Calculated properties

1. Pt2Bi5 [C2/c]: r2SCAN+rVV10 volume of the unit cell 755.2 Å³, number of atoms in the cell 28
2. FeIn$_{2}$SnO$_{6}$ [R3]: r2SCAN cell volume V (hexagonal axes) 364.6 Å³, number of formula units Z 3
3. H [Cmmm]: r2SCAN+D3(BJ) (remark: doubtful) cell volume V 54.37 Å³, number of atoms in the cell 4
4. Ra$_{2}$HoSbO$_{6}$ [Fm$\bar{3}$m]: r2SCAN unit cell volume (Z = 4) 614.0 Å³
5. La$_{4}$Au$_{6}$CuAgAl$_{8}$ [I$\bar{4}$2m]: PBEsol unit-cell volume 805.2 Å³, number of formula units Z 2
6. MoClI$_{3}$ [P6$_{3}$mc]: rev-vdW-DF2 unit cell volume 402.3 Å³, number of atoms in the cell 10, volume per atom 40.23 Å³
7. Fe2Co3Ga [P4/mmm]: PBEsol volume of the conventional unit cell 67.84 Å³, number of atoms in the cell 6
8. Ti$_{2}$PdAg [Pmm2]: PBEsol cell volume V 62.47 Å³, number of formula units Z 1
9. Fe$_{3}$Al [Pm$\bar{3}$n]: PBE volume of the conventional unit cell 96.88 Å³, number of atoms in the cell 8
10. bcc Ta: PET-OMAD-S (machine-learned potential) volume of the conventional unit cell (2 atoms) 35.33 Å³, volume per atom 17.66 Å³
11. InSnBi [Pnma]: MACE-MPA-0 (machine-learned potential) cell volume (12 atoms) 360.7 Å³
12. ZrSiO4 [F-43m]: LDA unit cell volume (Z = 4) 548.0 Å³
13. BN [R3m]: r2SCAN volume of the unit cell (hexagonal axes, Z = 15) 176.5 Å³
14. Ni2PAs [C2/m]: PET-OMat-S (machine-learned potential) volume of the conventional unit cell 215.1 Å³, number of formula units Z 4, volume per atom 13.44 Å³
15. LiZrIrSn [F$\bar{4}$3m]: MS2 volume of the conventional unit cell 264.8 Å³, number of atoms in the cell 16
16. TaNb$_{3}$S$_{4}$Se$_{4}$ [P3m1]: GFN1-xTB (tight binding) volume of the conventional unit cell 202.6 Å³, number of formula units Z 1
17. CaZnVO$_{4}$ [Imma]: PET-OMat-S (machine-learned potential) unit cell volume (28 atoms) 359.0 Å³, volume per atom 12.82 Å³
18. PaPd2Sn [Fm-3m]: r2SCAN unit cell volume (16 atoms) 319.7 Å³, volume per atom 19.98 Å³
19. Ag$_{2}$HgSiSeTe$_{3}$ [Cm]: LDA unit cell volume (Z = 2) 455.5 Å³
20. InWO$_{3}$F$_{3}$ [R3]: r2SCAN+rVV10 conventional cell volume (hexagonal axes) 328.1 Å³, number of formula units Z 3, volume per atom 13.67 Å³
21. AlBNSb [P$\bar{6}$m2]: LDA cell volume 64.42 Å³, number of formula units Z 1, volume per atom 16.10 Å³
22. RbKPuCl$_{6}$ [P$\bar{3}$1c]: r2SCAN+rVV10 volume of the conventional unit cell 620.5 Å³, number of atoms in the cell 18
23. GaP: AFQMC unit-cell volume (8 atoms) 160.9 Å³
24. wurtzite-derived orthorhombic ZnSnN$_{2}$ [Pna2$_{1}$]: WC unit cell volume (Z = 4) 218.3 Å³